First-principles data

When ordered Ba1.5Ca0.5GeO4 [P-3m1, No. 164] is calculated with r2SCAN, the bulk-to-shear modulus ratio is 1.78, the longitudinal wave velocity is 5.23 km/s, the shear-wave speed cs is 2.96 km/s, the average elastic wave velocity vm is 3.29 km/s, the Debye temperature θD is 388 K and the κ_min is 0.97 W m-1 K-1.
When monoclinic FeNbO4 [P2/c, No. 13] is calculated with r2SCAN+U, the bulk-to-shear modulus ratio is 2.55, the longitudinal wave velocity is 7.56 km/s, the shear-wave speed cs is 3.84 km/s, the average elastic wave velocity vm is 4.30 km/s, the Debye temperature θD is 577 K and the κ_min is 1.7 W m-1 K-1.
We ran r2SCAN+U on MgCoO(PO4) [P-1, No. 2] and found that its bulk-to-shear modulus ratio is 1.89, its longitudinal wave velocity is 7.71 km/s, its shear-wave speed cs is 4.29 km/s, its average elastic wave velocity vm is 4.78 km/s, its Debye temperature θD is 643 K and its κ_min is 1.8 W m-1 K-1.
We ran r2SCAN on La2MgIn [P4/mmm, No. 123] (remark: metallic, and in good metals electrons carry most of the heat) and found that its bulk-to-shear modulus ratio is 2.02, its longitudinal wave velocity is 3.57 km/s, its shear-wave speed cs is 1.95 km/s, its average elastic wave velocity vm is 2.17 km/s, its Debye temperature θD is 205 K and its κ_min is 0.42 W m-1 K-1.
When MgPd3Ga2 [P4/mmm, No. 123] is calculated with r2SCAN (remark: metallic, and in good metals electrons carry most of the heat), the bulk-to-shear modulus ratio is 3.32, the longitudinal wave velocity is 4.50 km/s, the shear-wave speed cs is 2.08 km/s, the average elastic wave velocity vm is 2.35 km/s, the Debye temperature θD is 284 K and the κ_min is 0.79 W m-1 K-1.
We ran r2SCAN on ScRh2Sb [I4/mmm] (remark: metallic, and in good metals electrons carry most of the heat) and found that its bulk-to-shear modulus ratio is 2.65, its longitudinal wave velocity is 5.23 km/s, its shear-wave speed cs is 2.62 km/s, its average elastic wave velocity vm is 2.94 km/s, its Debye temperature θD is 344 K and its κ_min is 0.90 W m-1 K-1.
We ran r2SCAN on Mo4Cr [I4/m] (remark: metallic, and in good metals electrons carry most of the heat) and found that its bulk-to-shear modulus ratio is 1.89, its longitudinal wave velocity is 6.31 km/s, its shear-wave speed cs is 3.51 km/s, its average elastic wave velocity vm is 3.91 km/s, its Debye temperature θD is 472 K and its κ_min is 1.2 W m-1 K-1.
When LiErGe [P-62m, No. 189] is calculated with r2SCAN (remark: metallic, and in good metals electrons carry most of the heat), the bulk-to-shear modulus ratio is 1.22, the longitudinal wave velocity is 4.49 km/s, the shear-wave speed cs is 2.81 km/s, the average elastic wave velocity vm is 3.09 km/s, the Debye temperature θD is 341 K and the κ_min is 0.77 W m-1 K-1.
We ran r2SCAN on SrCa2MoO6 [P21/c, No. 14] and found that its bulk-to-shear modulus ratio is 1.88, its longitudinal wave velocity is 6.58 km/s, its shear-wave speed cs is 3.67 km/s, its average elastic wave velocity vm is 4.09 km/s, its Debye temperature θD is 510 K and its κ_min is 1.4 W m-1 K-1.
We ran r2SCAN on Zr3IrPdAuZn3 [P-6, No. 174] (remark: metallic, and in good metals electrons carry most of the heat) and found that its bulk-to-shear modulus ratio is 2.75, its longitudinal wave velocity is 4.58 km/s, its shear-wave speed cs is 2.26 km/s, its average elastic wave velocity vm is 2.54 km/s, its Debye temperature θD is 291 K and its κ_min is 0.75 W m-1 K-1.
When Ca2Zn3Ge [Pmc21, No. 26] is calculated with r2SCAN (remark: metallic, and in good metals electrons carry most of the heat), the bulk-to-shear modulus ratio is 1.45, the longitudinal wave velocity is 4.76 km/s, the shear-wave speed cs is 2.85 km/s, the average elastic wave velocity vm is 3.15 km/s, the Debye temperature θD is 343 K and the κ_min is 0.78 W m-1 K-1.
We ran r2SCAN on TiMn3Ir2Al2 [P-4m2, No. 115] (remark: metallic, and in good metals electrons carry most of the heat) and found that its bulk-to-shear modulus ratio is 2.90, its longitudinal wave velocity is 4.85 km/s, its shear-wave speed cs is 2.36 km/s, its average elastic wave velocity vm is 2.65 km/s, its Debye temperature θD is 326 K and its κ_min is 0.91 W m-1 K-1.